Computed values

Sr<sub>2</sub>PaCl<sub>8</sub> (C2/m) / r2SCAN+rVV10 / convex hull distance ΔE<sub>hull</sub> 55 meV atom⁻¹ / cohesive energy per atom 4.52 eV per atom / crystallographic density D<sub>x</sub> 3.52 g/cm3 / spin-orbit-corrected formation energy per atom -2.586 eV per atom
C<sub>14</sub>H<sub>30</sub>O<sub>22</sub>S<sub>2</sub>Zn (P-1) / r2SCAN+rVV10 / convex hull distance ΔE<sub>hull</sub> 94 meV atom⁻¹ / cohesive energy per atom 4.44 eV per atom / crystallographic density D<sub>x</sub> 1.81 g/cm3
K3Sr2TaO6 (C2/m) / r²SCAN / convex hull distance ΔE<sub>hull</sub> 0.0 meV atom⁻¹ / cohesive energy per atom 5.23 eV per atom / crystallographic density D<sub>x</sub> 4.82 g/cm3 / spin-orbit-corrected formation energy per atom -2.632 eV per atom
RbTl<sub>2</sub>LaI<sub>6</sub> (R3) / r2SCAN+rVV10 / convex hull distance ΔE<sub>hull</sub> 77 meV atom⁻¹ / cohesive energy per atom 3.14 eV per atom / crystallographic density D<sub>x</sub> 4.79 g/cm3 / spin-orbit-corrected formation energy per atom -1.246 eV per atom